Sr2Rh3Zn (space group R-3m)
functional: PET-MAD-S 1.6 (machine-learned potential)
lowest zone-center optical phonon frequency (negative if imaginary): 92.34 cm-1